{"formula": "AlZn8", "sg": "No. 139", "xc": "r2SCAN", "resistivity times mean free path along worst axis [×10⁻¹⁶ Ω m²]": 7.26}
{"formula": "KSb2PO12S2", "sg": "No. 2", "xc": "r2SCAN", "nearest neighbours (S–O) [Å]": 1.45, "nearest neighbours (P–O) [Å]": 1.52, "nearest neighbours (Sb–O) [Å]": 2.02, "nearest neighbours (K–O) [Å]": 2.81}
{"formula": "CdSb2O6", "sg": "No. 162", "case": "at 600 K", "xc": "r2SCAN", "frequency below which heat is carried in 100 nm grains (50%) [cm-1]": 83, "frequency below which heat is carried in 100 nm grains (90%) [cm-1]": 318}
{"formula": "Pt3RhCa2Ge4", "sg": "No. 115", "xc": "r2SCAN", "elastic constant (C11) [GPa]": 168, "elastic constant (C12) [GPa]": 90.3, "elastic constant (C13) [GPa]": 108, "elastic constant (C33) [GPa]": 188, "elastic constant (C44) [GPa]": 50.9, "elastic constant (C66) [GPa]": 49.7}
{"formula": "Ca2SrBaO2Te2", "sg": "No. 156", "case": "+3.6% biaxial strain in the (0001) plane, other dimensions held", "xc": "r2SCAN", "mean distance to the nearest neighbour [Å]": 2.519, "shortest distance from Te to its first shell of neighbours [Å]": 3.049, "longest distance from Te to its first shell of neighbours [Å]": 3.050}
{"formula": "InCu2F8", "sg": "No. 97", "xc": "r2SCAN", "quadrupole coupling size (In) [MHz]": 48.9, "highest NQR line (In) [MHz]": 8.15, "field gradient Vzz (F) [×10²¹ V/m²]": 15.4, "field gradient's asymmetry (F)": 0.37}
{"formula": "CuPdRhSc", "sg": "No. 47", "xc": "PBEsol", "lowest optical phonon at the zone centre (negative if imaginary) [cm⁻¹]": 147.8, "electron-phonon coupling constant λ": 0.237, "electrons' mean free path at 300 K [nm]": 8.996}
{"formula": "Bi7Sb3", "sg": "R3m", "xc": "r²SCAN+rVV10", "interband ε2 (3 eV)": 9.3, "interband ε2 (5 eV)": 3.4}
{"formula": "RuAsSe", "sg": "No. 4", "case": "V_Ru, site 2a at 0.22 0.5 0.96", "xc": "r²SCAN with HSE06 band edges", "remark": "further charges may be stable", "transition level above valence band (0/-1) [eV]": 0.83, "transition level below conduction band (0/-1) [eV]": 0.86, "transition level above valence band (-1/-2) [eV]": 0.95, "transition level below conduction band (-1/-2) [eV]": 0.74}
{"formula": "Y7SiS5", "sg": "No. 63", "xc": "r2SCAN", "mean Bader basin volume (Y) [Å³]": 17.0, "mean Bader basin volume (Si) [Å³]": 37.0, "mean Bader basin volume (S) [Å³]": 27.0}
{"formula": "Au2MgLu", "sg": "No. 225", "xc": "r2SCAN", "plasma frequency [eV]": 7.36, "rms Fermi velocity [×10⁵ m/s]": 9.77, "resistivity times mean free path [×10⁻¹⁶ Ω m²]": 9.13}
{"formula": "CoV2Se4", "sg": "C2/m", "xc": "r2SCAN", "shear modulus [GPa]": 43.7, "Young's modulus [GPa]": 109, "Poisson ratio": 0.24, "density [g/cm³]": 5.99, "hydrostatic bulk modulus [GPa]": 70.2, "universal anisotropy index": 0.41}
{"formula": "Zr3O", "sg": "No. 12", "xc": "r2SCAN", "shear modulus [GPa]": 37, "Young's modulus [GPa]": 102}
{"formula": "NaB3O5", "sg": "Pna21", "xc": "r2SCAN", "field gradient Vzz (Na) [×10²¹ V/m²]": -1.18, "field gradient's asymmetry (Na)": 0.76, "quadrupole coupling size (Na) [MHz]": 2.97, "highest NQR line (Na) [MHz]": 1.62}
{"formula": "CrMnMgS4", "sg": "No. 15", "xc": "r2SCAN", "energy above hull [meV/atom]": 46, "cohesive energy [eV/atom]": 4.05, "density [g/cm³]": 3.23}
{"formula": "GaZn2Rh", "sg": "No. 194", "xc": "r2SCAN", "electrons per atom (filled shells, Rh 4d)": 8.7, "band centre from the Fermi level (filled shells, Rh 4d) [eV]": -2.69, "electrons per atom (filled shells, Zn 3d)": 10, "band centre from the Fermi level (filled shells, Zn 3d) [eV]": -7.32, "electrons per atom (filled shells, Ga 4s)": 1.4, "band centre from the Fermi level (filled shells, Ga 4s) [eV]": -6.84}
{"formula": "ThTaN3", "sg": "Pnma", "case": "(100) surface", "xc": "r²SCAN+rVV10", "surface ionization energy [eV]": 4.94}
{"formula": "PtTi4S8", "sg": "C2/m", "xc": "r2SCAN", "wavelength (dip in reflectance) [nm]": 500, "reflectance (dip in reflectance) [%]": 31}
{"formula": "In3Ho5", "sg": "No. 193", "xc": "r2SCAN", "colour CIELAB (L*)": 79, "colour CIELAB (a*)": -1, "colour CIELAB (b*)": 11, "colour CIELAB (C*)": 11}
{"formula": "non-crystalline Ge25As10Se65", "xc": "r²SCAN+rVV10", "remark": "a learned potential made the glass", "density [g/cm³]": 4.170, "Young's modulus [GPa]": 13.952, "mean coordination": 2.593, "mean bond length [Å]": 2.391, "formation energy [eV/atom]": -0.164}
{"formula": "PtNi2Si4", "sg": "No. 166", "xc": "r2SCAN", "rms displacement at 298 K (Ni, c) [Å]": 0.058, "rms displacement at 298 K (Ni, perpendicular to c) [Å]": 0.074, "rms displacement at 298 K (Pt, c) [Å]": 0.055, "rms displacement at 298 K (Pt, perpendicular to c) [Å]": 0.093, "rms displacement at 298 K (Si, c) [Å]": 0.086, "rms displacement at 298 K (Si, perpendicular to c) [Å]": 0.073}
{"formula": "Cu2Pd8Rh", "sg": "No. 12", "xc": "r2SCAN", "energy of formation [eV/atom]": -0.01}
{"formula": "Fe3VO7", "sg": "R3", "xc": "r²SCAN+U", "volume [Å³/atom]": 11.8}
{"formula": "Sn3HgCs2S8", "sg": "No. 19", "xc": "HSEsol", "calculated band gap [eV]": 2.76, "experimental value": "band gap 2.72 eV (orthorhombic)"}
{"formula": "CrSiSe3", "sg": "No. 148", "xc": "r²SCAN+rVV10", "Neel temperature [K]": 28, "mean field temperature [K]": 40, "Curie Weiss temperature [K]": -18, "magnon bandwidth [meV]": 7.3, "fastest magnon speed [km/s]": 2.8, "slowest magnon speed [km/s]": 2.4}
{"formula": "PtRhBa2Ge", "sg": "No. 129", "xc": "r2SCAN", "unscreened plasma energy of free electrons [eV]": 2.33, "least unscreened plasma energy over polarisations [eV]": 1.13, "lowest plasmon [eV]": 10.13, "sunlight absorbed by an opaque piece [%]": 58, "daylight through a 10 nm film [%]": 42, "width of hyperbolic range [eV]": 0.00}
{"formula": "FeBaF5", "sg": "No. 14", "xc": "r²SCAN+U", "hole mass (along b) [m_e]": 7.1}
{"formula": "ZnHg3Mg4Li8P8", "sg": "No. 81", "xc": "r2SCAN", "net moment [μB/atom]": 0.00}
{"formula": "Al4S4BrClI2", "sg": "No. 1", "xc": "r²SCAN+D3(BJ)", "volume [Å³/atom]": 28.0}
{"formula": "Bi2AgAu3", "sg": "No. 139", "xc": "HSE06", "volume [Å³/atom]": 24.1}
{"formula": "SnGeOF2", "sg": "C2/m", "case": "at 300 K", "xc": "r²SCAN+rVV10", "frequency below which heat is carried in 100 nm grains (50%) [cm-1]": 40, "frequency below which heat is carried in 100 nm grains (90%) [cm-1]": 405}
{"formula": "Cu3Co4", "sg": "No. 139", "case": "-2% uniaxial strain along [100]", "xc": "HSE06", "remark": "doubtful: the cells may be in different spin or electronic states, so their differences needn't come from the stated change", "net moment [μB/atom]": 1.07}